Calculated properties

A neutral native Al interstitial (Al_i) in NiAg2Al3 in P-6m2 (calculated in a cell of 24 atoms) was studied in PBEsol, where its D(E) averaged from about 0.4 eV below to about 0.4 eV above E_F equals 0.337 states/eV per atom.

Bi2SbSe4 in Imma was studied in MS-PBEl, where its D(E) averaged from about 0.4 eV below to about 0.4 eV above E_F equals 0.342 states/eV per atom.

Mn2FeOsSi8 in I4/mmm was studied in PBEsol, where its D(E) averaged from about 0.4 eV below to about 0.4 eV above E_F equals 0.455 states/eV per atom, its isotropic shear modulus μ (Hill approximation) equals 122.8 GPa, its modulus of elasticity (Hill average) equals 303.5 GPa, its frequency of the highest optical mode at Γ in the computed cell equals 543.2 1/cm, its Poisson's ratio ν_H in the Hill approximation equals 0.235 and its polycrystalline longitudinal sound velocity equals 7.590 km s⁻¹.

A neutral vacant C site (Va_C) in Ge4SiC in I-4m2 (calculated in a cell of 30 atoms) was studied in GFN1-xTB (tight binding), where its D(E) averaged from about 0.4 eV below to about 0.4 eV above E_F equals 0.343 states/eV per atom.